DFT results

DFT (r2SCAN) run on Sn2CoY (#71) finished: volume-normalised absorption cross-section of a small spherical particle in water over 400–700 nm = 12 μm²/μm³, volume-normalised absorption cross-section of a small spherical particle in water over 700–1350 nm = 5.9 μm²/μm³
hybrid DFT (HSE06) run on tungstenite (WS2) (#194), C_{S}–O_{S} (remark: C_S–O_S(0) has its parts in two layers) finished: binding energy (positive means attraction) for (C_{S}–O_{S})^{×} from C_{S}^{×} + O_{S}^{×} = 0.00 eV
r²SCAN+rVV10 run on non-crystalline As15Ge24S32Te29 (remark: a learned potential made the glass; this method failed its lab check; its conductivities tend to be low) finished: Allen–Feldman thermal conductivity κAF at T = 100 K = 0.128 W m⁻¹ K⁻¹, Allen–Feldman thermal conductivity κAF at T = 150 K = 0.136 W m⁻¹ K⁻¹, Allen–Feldman thermal conductivity κAF at T = 200 K = 0.140 W m⁻¹ K⁻¹, Allen–Feldman thermal conductivity κAF at T = 250 K = 0.142 W m⁻¹ K⁻¹, Allen–Feldman thermal conductivity κAF at T = 400 K = 0.144 W m⁻¹ K⁻¹, Allen–Feldman thermal conductivity κAF at T = 500 K = 0.145 W m⁻¹ K⁻¹
r²SCAN+U run on Sr2FeTcO6 (I4/m) finished: volume-normalised absorption cross-section of a small spherical particle in water over 400–700 nm = 8.4 μm²/μm³, volume-normalised absorption cross-section of a small spherical particle in water over 700–1350 nm = 2.7 μm²/μm³
DFT (r2SCAN) run on Ag4RuSc5 (#123) finished: ρλ along the worst axis = 14.8 ×10⁻¹⁶ Ω m²
r²SCAN+rVV10 run on 1T'-MoTe2, dilute Al solute (remark: it replaces Mo; with a chemical potential of -0.87 eV for the replaced atom) finished: E_sol relative to the pure solute element = 0.28 eV
hybrid DFT (HSE06) run on Hg2MgSTe2 (#8), at 1 gigapascals finished: average volume per atom = 30.5 A^3/atom
r²SCAN+rVV10 run on C28H46Li2N4 (#2) finished: average volume of lithium atoms by Bader partitioning = 3.4 Å^3, average volume of carbon atoms by Bader partitioning = 10.2 Å^3, average volume of nitrogen atoms by Bader partitioning = 10.7 Å^3, average volume of hydrogen atoms by Bader partitioning = 7.0 Å^3
r²SCAN+rVV10 with HSE06 band edges run on P63/mmc Ti(0001) on Fm-3m Li3Sb(110), fit 4 (remark: this method failed a lab check: a barrier's change between two metals on one substrate) finished: n-SBH = 0.0481 eV, p-SBH = 0.980 eV
SevenNet-l3i5 (machine-learned potential) run on NaIBr2 (#166) finished: heat of formation = -0.94 eV per atom
DFT (PBEsol) run on Sc4CSb2 (#139) finished: heat of formation = -0.92 eV per atom
DFT (r2SCAN) run on Fe5Ga3Ge2 (Cmcm), (113) surface finished: surface energy = 1.52 J/m2
hybrid DFT (HSE06) run on Re2PCl13 (#11) finished: calculated bandgap energy = 2.77 eV
r²SCAN with HSE06 band edges run on BaHf2O5 (C2/m), Ba vacancy, site 2a at 0 0 0, in the growth that favours it most finished: E_f(q = +2, EF = E_VBM) = 2.59 eV, E_f(q = +1, EF = E_VBM) = 2.86 eV, E_f(q = -1, EF = E_VBM) = 3.90 eV, E_f(q = -2, EF = E_VBM) = 5.12 eV
hybrid DFT (HSE06) run on hexagonal La2O3 (#164), Zr_{La}–V_{La} (remark: the host may rearrange around Zr_La–v_La(+1); the host may rearrange around v_La(0)) finished: binding energy (positive means attraction) for (Zr_{La}–V_{La})^{•} from Zr_{La}^{•} + V_{La}^{×} = 0.64 eV
r²SCAN+rVV10 run on LaSr2Te3 (#164) finished: bulk modulus B = 44 GPa
r²SCAN-L run on AuAg2Te2 (C2/m) (remark: doubtful: it includes the strain energy of another functional's geometry) finished: heat of formation = 0.02 eV per atom
PET-OMAD-S (machine-learned potential) run on IrLiSe2 (#166), +3% (11-20) biaxial strain finished: average volume per atom = 18.7 A^3/atom
DFT (r2SCAN) run on Sc4BiTe2Se (#10) finished: shortest Sc–Se distance = 2.73 Å, shortest Bi–Sc distance = 2.91 Å, shortest Sc–Te distance = 2.92 Å
DFT (r2SCAN) run on PtY6O12 (#148) finished: √⟨u_c²⟩ of Y at 298 K = 0.067 Å, r.m.s. amplitude of thermal vibration of Y transverse to the c-axis at T = 298 K = 0.068 Å, √⟨u_c²⟩ of Pt at 298 K = 0.053 Å, r.m.s. amplitude of thermal vibration of Pt transverse to the c-axis at T = 298 K = 0.055 Å, √⟨u_c²⟩ of O at 298 K = 0.078 Å, r.m.s. amplitude of thermal vibration of O transverse to the c-axis at T = 298 K = 0.083 Å
DFT (r2SCAN) run on ordered Si0.5Sn0.5 (#216) finished: arithmetic mean of the Voigt and Reuss shear moduli = 42.29 GPa, VRH Young's modulus = 103.9 GPa, C11 = 104.7 GPa, C12 = 43.19 GPa, C44 = 52.38 GPa, ν (Hill average) = 0.228
derived from a search for surface states (r²SCAN) run on PaTlO3 (#221) finished: surface-to-bulk band gap ratio (semilocal DFT) = 100 %
r²SCAN+rVV10 run on C5H5BBrNO2 (#14) finished: energy above hull (E_hull) = 316 meV per atom, cohesive energy of the solid = 5.03 eV per atom, volumetric mass density = 2.03 g/cm^3
DFT (r2SCAN) run on ordered FeAs0.5P1.5 (#6) finished: calculated minimum direct band gap = 0.82 eV
PET-OMat-S (machine-learned potential) run on Pb5SrS6 (#12) finished: min. optical phonon freq. at Γ (imag. as negative) = 43.87 1/cm
DFT (r2SCAN) run on Zn2PtSrGe (#44) finished: interband contribution to ε2 at 3 eV = 8.4, interband contribution to ε2 at 5 eV = 6.5
r²SCAN + SOC run on SrYAgTe2Se (Cmcm), holes (remark: The undoped crystal's own electrons and holes change the coefficient by 10 μV/K or more up to 10¹⁸ per cm³ at 900 K, and the second set's often at heavier doping and lower temperature too. Those values hang on the gap, and on giving electrons and holes the same relaxation time. r2SCAN usually makes a gap too narrow. HSE06 gives these bands a gap of 1.37 eV) finished: largest ratio of power factor to scattering time at 300 K = 5.0 ×10¹⁰ W/(m K² s), largest ratio of power factor to scattering time at 600 K = 14 ×10¹⁰ W/(m K² s), largest ratio of power factor to scattering time at 900 K = 24 ×10¹⁰ W/(m K² s)
r²SCAN+rVV10 run on non-crystalline Y0.64Hf0.36O1.68 (remark: a learned potential made the glass) finished: specific mass = 6.71 g/cm^3
r²SCAN+rVV10 run on CsErGeSe3 (P21/m) finished: principal EFG component Vzz at the Cs site = -8.08 ×10²¹ V/m², cesium electric field gradient (EFG) asymmetry parameter = 0.62, Cs quadrupolar coupling magnitude = 0.670 MHz, highest nuclear quadrupole resonance frequency of cesium = 0.138 MHz, principal EFG component Vzz at the Ge site = -8.42 ×10²¹ V/m², germanium electric field gradient (EFG) asymmetry parameter = 0.31
DFT (r2SCAN) run on Mo3N2 (R-3c) finished: bare intraband plasma frequency ħω_p = 4.28 eV, minimum unscreened plasma energy over polarizations = 3.73 eV, position of the lowest plasmon resonance = 15.21 eV, solar absorptance αs (opaque) = 38 %, visible light transmittance of a 10 nm film = 17 %, energy width ΔE of the hyperbolic window = 0.00 eV
DFT (r2SCAN) run on TiSr2BaO5 (#71) finished: modulus of rigidity (G) = 61.1 GPa, modulus of elasticity in tension = 156 GPa, Poisson ratio (ν) = 0.28, volumetric mass density = 5.37 g/cm^3, bulk modulus of elasticity = 116 GPa, Ranganathan–Ostoja-Starzewski anisotropy index = 0.52
DFT (r2SCAN) run on Y6Si2TeS3 (C2/m) finished: elastic constant C11 = 168 GPa, elastic constant C12 = 31.6 GPa, elastic constant C13 = 31.0 GPa, elastic constant C22 = 138 GPa, elastic constant C23 = 59.9 GPa, elastic constant C33 = 138 GPa